Computed values

Ag$_{2}$In$_{3}$Bi intermetallic (Fmm2), neutral Bi-on-In antisite defect ($\mathrm{Bi_{In}}$) (next to 4 Ag, 3 Bi and 8 In), calculated in a cell of 36 atoms / DFT-PBEsol / electronic DOS in a window of about ±0.4 eV centered on the Fermi energy 0.406 states/eV per atom
cobalt zirconium nitride CoZr$_{4}$N$_{5}$ (I4/m), AFM, alternating (110) planes / HISS / electronic DOS in a window of about ±0.4 eV centered on the Fermi energy 0.187 states/eV per atom / maximum atom-resolved spin moment 2.042 μB
Pd9AgBi2 (P4/mmm) / r2SCAN-L / electronic DOS in a window of about ±0.4 eV centered on the Fermi energy 0.644 states/eV per atom
Ni$_{3}$CuAl$_{4}$ intermetallic (Im-3m), neutral Ni monovacancy ($\mathrm{V_{Ni}}$), calculated in a cell of 32 atoms / r2SCAN+rVV10 / electronic DOS in a window of about ±0.4 eV centered on the Fermi energy 0.338 states/eV per atom
CaCuAuSn$_{2}$ intermetallic (P2/c), superlattice with 2/2 periodicity / r2SCAN+D3(BJ) / electronic DOS in a window of about ±0.4 eV centered on the Fermi energy 0.364 states/eV per atom
TaNb$_{2}$Mo$_{8}$ intermetallic (C2/m), ε$_{biax}$ = +2% in the (001) plane / DFT (LDA) / electronic DOS in a window of about ±0.4 eV centered on the Fermi energy 0.552 states/eV per atom
MoWIrPt$_{5}$ intermetallic (Cm), superlattice with 2/2 periodicity / DFT-r2SCAN / electronic DOS in a window of about ±0.4 eV centered on the Fermi energy 0.736 states/eV per atom
A15 V$_{3}$Au / r2SCAN+SOC / electronic DOS in a window of about ±0.4 eV centered on the Fermi energy 1.332 states/eV per atom
HfTiSe$_{3}$Te (P2$_{1}$/m), Sb on the Ti site ($\mathrm{Sb_{Ti}}$), 1-in-4 replacement / r2SCAN+D3(BJ) (remark: doubtful: the average over energy may be far from the value at the Fermi level itself, and can even change the other way) / electronic DOS in a window of about ±0.4 eV centered on the Fermi energy 0.201 states/eV per atom
Ba$_{4}$Sr$_{8}$MgIn$_{3}$ intermetallic (I4mm) / DFT-r2SCAN / electronic DOS in a window of about ±0.4 eV centered on the Fermi energy 0.950 states/eV per atom / BaSr$_{2}$Mg–BaSr$_{2}$In mixing energy (P4mm endmembers as reference) -4.693 meV per atom